First-principles data

crystal, symmetry, method, result
BaSnO2, C2/c, DFT-r2SCAN, unit-cell volume (16 atoms) 306.9 Å³
NbMoSi, Pnma, DFT-r2SCAN, unit-cell volume 185.7 Å³; number of atoms in the cell 12; volume per atom 15.48 Å³
zincblende AlP, F-43m, DFT-r2SCAN, unit-cell volume (8 atoms) 164.7 Å³; volume per atom 20.59 Å³
NaCl-type SrO, -, DFT-PBE, unit-cell volume (8 atoms) 140.2 Å³
TiWVC3, P3m1, SevenNet-l3i5 (machine-learned potential), unit-cell volume (6 atoms) 59.31 Å³; volume per atom 9.885 Å³
Ta3VC2Si2, Pm, SOGGA, unit-cell volume (8 atoms) 103.6 Å³
W2AlSi3, P4mm, DFT-PBEsol, unit-cell volume (6 atoms) 82.56 Å³
GaCl, C2/m, HSE06+D3(BJ), unit-cell volume 212.9 Å³; number of formula units Z 4
Cr3Re4, I4/mmm, DFT-r2SCAN, unit-cell volume 186.3 Å³; number of atoms in the cell 14
Au2AlGaSSe3, P1, DFT-r2SCAN, unit-cell volume (8 atoms) 191.5 Å³; volume per atom 23.93 Å³
Pt2Ni3Al5, P4/mmm, DFT-PBEsol, unit-cell volume 127.8 Å³; number of formula units Z 1; volume per atom 12.78 Å³
PdSn, Pnma, DFT-r2SCAN, unit-cell volume (Z = 4) 155.8 Å³
Na2OsO4, P-62m, DFT-r2SCAN, unit-cell volume (Z = 3) 246.5 Å³; volume per atom 11.74 Å³
Ta2TiMo9, Immm, OFR2, unit-cell volume 377.9 Å³; number of formula units Z 2
SrOs4Si4, P4_2/nmc, DFT-r2SCAN, unit-cell volume 287.5 Å³; number of atoms in the cell 18
MoRu, Pmmn, r²SCAN+rVV10, unit-cell volume (4 atoms) 58.36 Å³
Cu5PdNi2, I4/mmm, DFT-HSE06, unit-cell volume 191.2 Å³; number of atoms in the cell 16
SnWO5, Pm, PET-OMat-S (machine-learned potential), unit-cell volume (Z = 1) 99.63 Å³
Cs2ZrO3, Cmcm, r²SCAN+rVV10, unit-cell volume (Z = 4) 510.7 Å³
CdCl2, R-3m, PBE+D3(BJ), unit-cell volume (hexagonal axes) 225.1 Å³; number of atoms in the cell 9; volume per atom 25.01 Å³
FeN2, Pnnm, WC, unit-cell volume (6 atoms) 44.83 Å³; volume per atom 7.472 Å³
Sr2TiMoO6, P4/mmm, SevenNet-0 (machine-learned potential), unit-cell volume (Z = 1) 129.3 Å³; volume per atom 12.93 Å³
Be2Zn2STe3, Pmm2, MS-PBEl, unit-cell volume 187.9 Å³; number of formula units Z 1
SnPb3O8, Pm, MACE-MPA-0 (machine-learned potential), unit-cell volume (12 atoms) 162.2 Å³; volume per atom 13.51 Å³
B1 NaCl, -, DFT-PBEsol, unit-cell volume 176.4 Å³; number of atoms in the cell 8
Cd2PbSe3, I-4m2, PBE+D3(BJ), unit-cell volume 390.1 Å³; number of atoms in the cell 12
HfTiMnAu, P4mm, DFT-PBEsol, unit-cell volume 63.16 Å³; number of formula units Z 1
Cs3NiO2(O2)2, P-1, r²SCAN+U, unit-cell volume 453.0 Å³; number of atoms in the cell 20
Ba2HgP2, Cmc2_1, DFT-r2SCAN, unit-cell volume (Z = 4) 621.6 Å³; volume per atom 31.08 Å³
PtF4, Cmce, r²SCAN+rVV10, unit-cell volume (Z = 4) 233.6 Å³
La5Sn2O12, C2/m, DFT-r2SCAN, unit-cell volume (Z = 2) 602.7 Å³
LiScTiO4, P4_122, DFT-r2SCAN, unit-cell volume 307.2 Å³; number of atoms in the cell 28